First-principles data

crystal  symmetry  theory  remark  net moment [μB per formula unit]
Fe7Rh  P-6m2  r2SCAN  -  20.58
Al6O10  C2/m, #12  r2SCAN  -  0.00
Ni2K5F12  P4/m, #83  r²SCAN+U  the magnetic order is undecided  0.00
Sc2YGe  Cmcm, #63  r2SCAN  -  0.00
PbAs2O6  P-31m, #162  r²SCAN+rVV10  -  0.00
Lu3GeC  Cmcm, #63  r2SCAN  -  0.00
MnAu12In3  P4/mmm  r2SCAN  -  0.00
cubic PbVO3  Pm-3m  PBE  -  0.65
FeW6Ti  R-3m, #166  r2SCAN  -  1.93
ZrS3  P21/m  HSE06+D3  -  0.00
VMg2CaO4  Cmmm, #65  PBEsol  not the ground state  2.83
Fe3Ga  I4/mmm  LDA  not the ground state  1.50
Heusler AlCu2Sc  -  r2SCAN  -  0.00
NiBiLaGeO6  R3, #146  r²SCAN+U  -  0.00
Ce2N2S  P-3m1, #164  r2SCAN  -  0.00
VCoO3  C2/m, #12  r²SCAN+U  -  0.00
GeVCSn  P3m1, #156  PBE  another spin order may be lower  1.46
Pd3Mg2Sc3  P6_3/mcm, #193  r2SCAN  -  0.00
ZnLiP  P6_3mc, #186  r2SCAN  -  0.00
FeScO3  R-3c, #167  rSCAN  another spin order may be lower  5.01
V3TaO10  P4, #75  r2SCAN  -  0.00
V3NbO8  Cm, #8  HSE06  -  0.00
Na6MgS4O16  P2_1/c, #14  r²SCAN+rVV10  -  0.00
PtK2C2  P6_3/mmc, #194  r2SCAN  -  0.00